First-principles data

## titanium tantalum gallium nitride TiTaGaN (P-6m2)
r²SCAN results
colour parameter L*: 77
CIELAB red-green coordinate a*: -1
b* value: -4
C* (CIELAB color): 4

## Sr2Rh2Cu3 (C2/m)
r²SCAN results
colour parameter L*: 78
CIELAB red-green coordinate a*: 1
b* value: 3
C* (CIELAB color): 3

## intermetallic Rh<sub>4</sub>Zn<sub>2</sub>InGa (P4/mmm)
r²SCAN results
colour parameter L*: 77
CIELAB red-green coordinate a*: -3
b* value: 2
C* (CIELAB color): 4

## intermetallic SrCaCuGa (Amm2)
r²SCAN results
colour parameter L*: 78
CIELAB red-green coordinate a*: 7
b* value: 2
C* (CIELAB color): 7

## YMoC2 (Pnma)
r²SCAN results
colour parameter L*: 75
CIELAB red-green coordinate a*: 3
b* value: 1
C* (CIELAB color): 3

## intermetallic Ba<sub>2</sub>MgIn<sub>7</sub> (P-4m2)
r²SCAN results
colour parameter L*: 81
CIELAB red-green coordinate a*: 0.00
b* value: -4
C* (CIELAB color): 4

## titanium cobalt silicide Ti<sub>2</sub>Co<sub>3</sub>Si<sub>2</sub> (R3m)
r²SCAN results
colour parameter L*: 77
CIELAB red-green coordinate a*: 1
b* value: -3
C* (CIELAB color): 3

## Heusler LiPd2Ge (Fm-3m)
r²SCAN results
colour parameter L*: 76
CIELAB red-green coordinate a*: 8
b* value: 20
C* (CIELAB color): 22

## intermetallic CaPd<sub>5</sub>In<sub>2</sub> (Immm)
r²SCAN results
colour parameter L*: 82
CIELAB red-green coordinate a*: -1
b* value: 5
C* (CIELAB color): 5

## intermetallic Mg<sub>4</sub>ZnGa<sub>3</sub> (P4/mmm)
r²SCAN results
colour parameter L*: 91
CIELAB red-green coordinate a*: 13
b* value: 12
C* (CIELAB color): 17

## intermetallic Ca<sub>2</sub>Cu<sub>17</sub> (R-3m)
r²SCAN results
colour parameter L*: 82
CIELAB red-green coordinate a*: 5
b* value: 3
C* (CIELAB color): 6

## ytterbium copper silicide YbCuSi (P6<sub>3</sub>/mmc)
r²SCAN results
colour parameter L*: 86
CIELAB red-green coordinate a*: -1
b* value: 9
C* (CIELAB color): 10

## La3Cu2Ag (P-3m1)
r²SCAN results
colour parameter L*: 77
CIELAB red-green coordinate a*: -5
b* value: 3
C* (CIELAB color): 6

## Au8Sn2Ge (C2/m)
r²SCAN results
colour parameter L*: 88
CIELAB red-green coordinate a*: 0.00
b* value: 7
C* (CIELAB color): 7

## Rh<sub>2</sub>GeAs (P2<sub>1</sub>/m)
r²SCAN results
colour parameter L*: 78
CIELAB red-green coordinate a*: -2
b* value: 4
C* (CIELAB color): 5

## Sr2Ni2In (C2/c)
r²SCAN results
colour parameter L*: 79
CIELAB red-green coordinate a*: 2
b* value: 4
C* (CIELAB color): 4